With vdW-DF-C09, we obtain for NaCuMnSe2 in Cm (+1.6% biaxial strain in the (001) plane) a magnetization M of 0.00 Bohr magnetons per atom.

With HSE06+D3, we obtain for Ga2TeSe in R3m a magnetization M of 0.00 Bohr magnetons per atom.

With r2SCAN meta-GGA, we obtain for Pu3Ga4Al7 in C2/m a magnetization M of 0.00 Bohr magnetons per atom.

Calculations on Zn4MnTe5 in Cm with r2SCAN+rVV10 yield a magnetization M of 0.00 Bohr magnetons per atom.